Task: estimate the PBE+U result for Ni9Cd3O16 [C2, #5] (remark: another spin order may be lower).
Answer: magnetic moment 10.00 μB per formula unit

Task: estimate the r2SCAN result for UFeGeN [P4/nmm, #129].
Answer: magnetic moment 3.97 μB per formula unit

Task: estimate the r2SCAN result for Gd3InO6 [Ia-3].
Answer: magnetic moment 0.00 μB per formula unit

Task: estimate the revTPSS result for BaMn2P2 [I4/mmm, #139] (remark: in its own antiferromagnetic order).
Answer: magnetic moment 0.00 μB per formula unit

Q: What does r2SCAN+rVV10 give for Li5AsTe [P63/mmc, #194]?
A: The magnetic moment is 0.00 μB per formula unit.

Task: estimate the LDA result for IrCo4 [R-3m, #166] (remark: another spin order may be lower).
Answer: magnetic moment 6.35 μB per formula unit

Q: What does r2SCAN give for TiSn4Ge3O12 [I-42d, #122]?
A: The magnetic moment is 0.00 μB per formula unit.

Q: What does PBE+D3 give for EuZnGeS4 [Fddd, #70] (remark: in its own antiferromagnetic order)?
A: The magnetic moment is 0.00 μB per formula unit.

Q: What does r2SCAN+rVV10 give for Zn4InAsSe4 [R3m, #160]?
A: The magnetic moment is 0.00 μB per formula unit.

Q: What does r2SCAN give for SnTaO3N [Cm, #8]?
A: The magnetic moment is 0.00 μB per formula unit.

Task: estimate the r2SCAN result for MgS [P42/mmc, #131].
Answer: magnetic moment 0.00 μB per formula unit

Task: estimate the PBEsol result for FeCo2Si [Fm-3m, #225].
Answer: magnetic moment 5.27 μB per formula unit

Q: What does r2SCAN give for Li4Mg2Ru2O9 [C2/m]?
A: The magnetic moment is 0.00 μB per formula unit.

Task: estimate the PBEsol result for Cr3MnSe4 [P2/m, #10] (remark: not the ground state).
Answer: magnetic moment 14.28 μB per formula unit

Q: What does r2SCAN give for CoRu2 [R-3m] (remark: the magnetic order is undecided)?
A: The magnetic moment is 1.85 μB per formula unit.

Q: What does PBEsol give for Ru2CoAl [P4/mmm, #123] (remark: another spin order may be lower)?
A: The magnetic moment is 1.66 μB per formula unit.

Task: estimate the r2SCAN+rVV10 result for Li2Mg3Hg3SiS9 [Cm, #8].
Answer: magnetic moment 0.00 μB per formula unit

Q: What does PBEsol give for KNiF3 [P4/mmm, #123]?
A: The magnetic moment is 0.00 μB per formula unit.

Q: What does r2SCAN+U give for Zn2Ni2O5 [Cmm2, #35] (remark: the magnetic order is undecided)?
A: The magnetic moment is 1.61 μB per formula unit.

Task: estimate the LDA result for TiVFeCo [F-43m, #216] (remark: another spin order may be lower).
Answer: magnetic moment 1.78 μB per formula unit

Task: estimate the LDA result for MnTe2 [C2/m] (remark: another spin order may be lower).
Answer: magnetic moment 3.04 μB per formula unit

Q: What does r2SCAN give for CuV2O5 [P-1, #2] (remark: the magnetic order is undecided)?
A: The magnetic moment is 1.00 μB per formula unit.

Q: What does r2SCAN give for NaSc7Ta4WC9F6 [P1, #1]?
A: The magnetic moment is 0.00 μB per formula unit.

Q: What does PBE give for KNiCrF6 [P4/nmm, #129]?
A: The magnetic moment is 5.00 μB per formula unit.

Task: estimate the PBEsol result for FeMnCo2Ni8 [P-31m, #162] (remark: another spin order may be lower).
Answer: magnetic moment 13.57 μB per formula unit

Task: estimate the HSE06 result for CaS2O6 [R-3m, #166].
Answer: magnetic moment 0.00 μB per formula unit

Task: estimate the r2SCAN result for Pb2TiSi2O8 [P4bm, #100].
Answer: magnetic moment 0.00 μB per formula unit

Task: estimate the PBEsol result for B1 ZnO.
Answer: magnetic moment 0.00 μB per formula unit

Q: What does r2SCAN+rVV10 give for beta-MoSi2?
A: The magnetic moment is 0.00 μB per formula unit.

Q: What does PBE give for PbSrRu2O6 [Imm2, #44] (remark: another spin order may be lower)?
A: The magnetic moment is 3.71 μB per formula unit.

Q: What does HSE06 give for FeZnSn2O6 [R3, #146] (remark: another spin order may be lower)?
A: The magnetic moment is 4.03 μB per formula unit.

Q: What does r2SCAN+rVV10 give for FeCo7 [Fm-3m, #225]?
A: The magnetic moment is 15.4 μB per formula unit.